DFT results

When SrMgP3O2N5 (P21/c) is calculated with r²SCAN, the cell volume is 564.0 Å³, the number of formula units Z is 4 and the volume per atom is 11.75 Å³.
When the titanium iron oxide TiFeO3 (Cmcm) is calculated with PBE, the cell volume (Z = 4) is 198.0 Å³ and the volume per atom is 9.901 Å³.
We ran PBE+U on Gd6CdSi2Te14 (P3) and found that its cell volume (23 atoms) is 713.0 Å³ and its volume per atom is 31.00 Å³.
When the yttrium nickel germanide YNiGe (P63/mmc) is calculated with r²SCAN (remark: doubtful: it relaxed to a cell whose proportions differ from the given one's by over 8%), the cell volume is 112.0 Å³ and the number of atoms in the cell is 6.
When ordered SnS0.25Se0.25Te0.5 (R-3m) is calculated with LDA, the cell volume (hexagonal axes, 24 atoms) is 654.1 Å³.
When KMgMoF6 (Imma) is calculated with r²SCAN+U, the cell volume (Z = 4) is 584.6 Å³.
When ordered Ga0.375Al0.625Sb0.875As0.125 (R3m) is calculated with PBEsol, the cell volume (hexagonal axes) is 1355 Å³ and the number of atoms in the cell is 48.
When Bi3Se2S2 (C2/m) is calculated with r²SCAN, the cell volume (Z = 2) is 420.8 Å³.
We ran r²SCAN on Cu3AuSn intermetallic (P213) and found that its cell volume (20 atoms) is 313.2 Å³.
We ran LDA on orthorhombic HgO and found that its cell volume is 122.8 Å³ and its number of atoms in the cell is 8.
We ran PBEsol on Nb2Ni3 intermetallic (Immm) and found that its cell volume is 131.4 Å³ and its number of atoms in the cell is 10.
When Li2BiSe2Br (R3m) is calculated with r²SCAN, the cell volume (hexagonal axes, 36 atoms) is 918.7 Å³.
We ran HSEsol on AgCuCdSiTe4 (I-4) and found that its cell volume is 460.1 Å³ and its number of atoms in the cell is 16.
When Mg5(OH)10·18H2O (P1) is calculated with r²SCAN+rVV10, the cell volume is 600.4 Å³ and the number of atoms in the cell is 79.
We ran optB86b-vdW on half-Heusler ZrCoSb (F-43m) and found that its cell volume is 222.5 Å³ and its number of formula units Z is 4.
When NaCdGe (Imm2) is calculated with r²SCAN, the cell volume is 268.9 Å³ and the number of atoms in the cell is 12.
We ran SevenNet-l3i5 (machine-learned potential) on TaGa2Al intermetallic (I-4m2) and found that its cell volume (Z = 2) is 128.1 Å³ and its volume per atom is 16.01 Å³.
When Ga4Se3S (P63mc) is calculated with r²SCAN+D3(BJ), the cell volume is 379.8 Å³ and the number of formula units Z is 2.
We ran PBEsol on NbMoCN (Pmm2) and found that its cell volume (4 atoms) is 41.68 Å³.
We ran r²SCAN on the zinc selenide ZnSe (R3m) and found that its cell volume (hexagonal axes) is 409.5 Å³ and its number of atoms in the cell is 18.
We ran MS2 on orthorhombic SiS2 (Ibam) and found that its cell volume is 341.3 Å³, its number of atoms in the cell is 12 and its volume per atom is 28.44 Å³.
When BAs (P63/mmc) is calculated with vdW-DF2, the cell volume is 82.60 Å³ and the number of atoms in the cell is 4.
We ran r²SCAN on La2Ru2SnSi (P4mm) and found that its cell volume (6 atoms) is 140.1 Å³.
When CaAl4 intermetallic (I4/mmm) is calculated with HSE06, the cell volume (10 atoms) is 211.2 Å³ and the volume per atom is 21.12 Å³.
We ran rev-vdW-DF2 on C42H22O2N6S8 (P-1) and found that its cell volume (80 atoms) is 878.4 Å³.
When SrAgAl intermetallic (Ima2) is calculated with r²SCAN, the cell volume is 303.5 Å³, the number of atoms in the cell is 12 and the volume per atom is 25.29 Å³.
We ran r²SCAN on the indium lead antimonide InPbSb (P63mc) and found that its cell volume (Z = 2) is 190.8 Å³ and its volume per atom is 31.80 Å³.
We ran MACE-MPA-0 (machine-learned potential) on BiSbS2O2 (Cmcm) and found that its cell volume (Z = 4) is 438.4 Å³.
When CdHOBr (P63mc) is calculated with LAK, the cell volume is 136.0 Å³ and the number of atoms in the cell is 8.
When TaHf2MoCo2 intermetallic (Fmm2) is calculated with SevenNet-l3i5 (machine-learned potential), the cell volume (24 atoms) is 386.5 Å³.
We ran r²SCAN on Co3Ge4Si3 (Im-3m) and found that its cell volume (40 atoms) is 544.4 Å³.
We ran optPBE-vdW on Fe3Pt2Pd intermetallic (P4/mmm) and found that its cell volume (6 atoms) is 84.57 Å³ and its volume per atom is 14.10 Å³.